Al2Ni in #164; rSCAN; cell volume V 40.43 Å³; number of atoms in the cell 3; volume per atom 13.48 Å³
MgSc3O in Pm-3m; r2SCAN meta-GGA; cell volume V 90.34 Å³; number of atoms in the cell 5
GaInN5Sc3 in #44; HSE06 hybrid DFT; cell volume V 223.9 Å³; number of formula units Z 2
Ag6AsP in #187; PET-OMAD-S (machine-learned potential); cell volume V 140.7 Å³; number of formula units Z 1